DFT results

| compound | symmetry | functional | result |
|---|---|---|---|
| Y3Ag | P4/mmm | MACE-MPA-0 (machine-learned potential) | volume of the conventional unit cell (Z = 1) 114.8 Å³ |
| cubic Fe₆NiPtN₂ | Fm-3m | TM | volume of the conventional unit cell 433.7 Å³; number of atoms in the cell 40; volume per atom 10.84 Å³ |
| tetragonal YNi₂Al₂ | P4/nmm | r²SCAN | volume of the conventional unit cell (Z = 2) 162.4 Å³ |
| hexagonal ordered Hf₀.₇₅Zr₀.₂₅C | P-6m2 | TM | volume of the conventional unit cell (8 atoms) 99.23 Å³ |